| Compound | System | Theory | ε<sub>zz</sub> (z normal to the (11-20) plane) [%] |
|---|---|---|---|
| wurtzite indium phosphide | -1.6% (11-20) biaxial strain | r²SCAN | 1.240 |